Simulation summary

CdMn2S3 (No. 9), transition: Curie by HSE06 fit to orders -> θCW (HSE06, fit to magnetic configurations) -515 K
Cd3IrO6 (No. 163), transition: Néel by HSE06 fit to orders -> θCW (HSE06, fit to magnetic configurations) -202 K